Calculated properties

Compound, Symmetry, System, Method, Remark, Result
cristobalite-type BAsO4, -, "vacancy on the B sublattice (V_B), at the defect's most favorable μ limit", r²SCAN with HSE06 band edges, further charges may be stable, ΔE_f(q = -3) with the Fermi energy at the VBM 17.32 eV
Ca2SiB2O7, P-421m, "La on Ca's site, in the growth that favours it most", r²SCAN with HSE06 band edges, -, ΔE_f(q = +1) with the Fermi energy at the VBM -3.30 eV; ΔE_f(q = 0) with the Fermi energy at the VBM 3.19 eV; ΔE_f(q = -1) with the Fermi energy at the VBM 9.06 eV; ΔE_f(q = -2) with the Fermi energy at the VBM 16.16 eV; ΔE_f(q = -3) with the Fermi energy at the VBM 22.75 eV
La4Si2O7S3, "I41/amd, no. 141", "vacancy on the La sublattice (V_La), 16h site at (0, 0.01, 0.34), under the most favorable growth conditions for the defect", r²SCAN with HSE06 band edges, -, ΔE_f(q = +1) with the Fermi energy at the VBM 1.83 eV; ΔE_f(q = 0) with the Fermi energy at the VBM 3.33 eV; ΔE_f(q = -1) with the Fermi energy at the VBM 3.98 eV; ΔE_f(q = -2) with the Fermi energy at the VBM 4.66 eV; ΔE_f(q = -3) with the Fermi energy at the VBM 5.89 eV
KBi2CuS4, "Cmc21, no. 36", "vacancy on the K sublattice (V_K), at the defect's most favorable μ limit", r²SCAN with HSE06 band edges, further charges may be stable, ΔE_f(q = 0) with the Fermi energy at the VBM 1.22 eV; ΔE_f(q = -1) with the Fermi energy at the VBM 1.42 eV
LiBaAs, "P-6m2, no. 187", "Mg on the Li site (Mg_Li), at the defect's most favorable μ limit", r²SCAN+rVV10 with HSE06 band edges, -, ΔE_f(q = +1) with the Fermi energy at the VBM -0.60 eV; ΔE_f(q = 0) with the Fermi energy at the VBM 0.35 eV; ΔE_f(q = -1) with the Fermi energy at the VBM 2.15 eV
BaCaMgAsP, "Cmc21, no. 36", "Li on the Mg site (Li_Mg), at the defect's most favorable μ limit", r²SCAN+rVV10 with HSE06 band edges, -, ΔE_f(q = 0) with the Fermi energy at the VBM 0.81 eV; ΔE_f(q = -1) with the Fermi energy at the VBM 0.83 eV
ordered ZnSe0.75S0.25, "R3m, no. 160", "Ni on the Zn site (Ni_Zn), 3a site (0, 0, 0.25), most favorable growth conditions for the defect", r²SCAN with HSE06 band edges, -, ΔE_f(q = +2) with the Fermi energy at the VBM 0.84 eV; ΔE_f(q = +1) with the Fermi energy at the VBM 0.20 eV; ΔE_f(q = 0) with the Fermi energy at the VBM 0.43 eV; ΔE_f(q = -1) with the Fermi energy at the VBM 2.28 eV; ΔE_f(q = -2) with the Fermi energy at the VBM 5.48 eV
Ca3Ga2N4, "C2/c, no. 15", "vacancy on the N sublattice (V_N), 8f site at (0.12, 0.33, 0.02), most favorable growth conditions for the defect", r²SCAN with HSE06 band edges, further charges may be stable, ΔE_f(q = +3) with the Fermi energy at the VBM -1.03 eV; ΔE_f(q = +2) with the Fermi energy at the VBM -0.85 eV; ΔE_f(q = +1) with the Fermi energy at the VBM -0.35 eV; ΔE_f(q = 0) with the Fermi energy at the VBM 2.26 eV; ΔE_f(q = -1) with the Fermi energy at the VBM 4.65 eV; ΔE_f(q = -2) with the Fermi energy at the VBM 7.86 eV
Bi2Ti4O11, C2/c, "Ti on Bi's site, in the growth that favours it most", r²SCAN with HSE06 band edges, further charges may be stable, ΔE_f(q = 0) with the Fermi energy at the VBM 2.60 eV; ΔE_f(q = -1) with the Fermi energy at the VBM 6.21 eV
NaYRuH6, "F-43m, no. 216", "vacancy on the Na sublattice (V_Na), at the defect's most favorable μ limit", r²SCAN with HSE06 band edges, further charges may be stable, ΔE_f(q = -1) with the Fermi energy at the VBM 4.48 eV
orthorhombic Y2W3O12, -, "F on the O site (F_O), defect on 8d at 0.24, 0.18, 0.48, under the growth conditions where it forms most easily", r²SCAN with HSE06 band edges, -, ΔE_f(q = +1) with the Fermi energy at the VBM -1.93 eV; ΔE_f(q = 0) with the Fermi energy at the VBM 2.33 eV; ΔE_f(q = -1) with the Fermi energy at the VBM 7.62 eV
huntite CaMg3(CO3)4, -, "Mn on the Mg site (Mn_Mg), at the defect's most favorable μ limit", r²SCAN with HSE06 band edges, -, ΔE_f(q = +2) with the Fermi energy at the VBM -2.99 eV; ΔE_f(q = +1) with the Fermi energy at the VBM -2.08 eV; ΔE_f(q = 0) with the Fermi energy at the VBM 0.02 eV; ΔE_f(q = -1) with the Fermi energy at the VBM 6.26 eV